Mg4VO5 (C2/m), start: HSE06 by spin-polarised G₀W₀@HSE06 → margin from the conduction edge up to the lowest empty d level by G0W0 from HSE06 1.68 eV
Zn2GaMoO5 (P3m1) by spin-polarised G₀W₀@HSE06 → margin from the conduction edge up to the lowest empty d level by G0W0 from HSE06 2.13 eV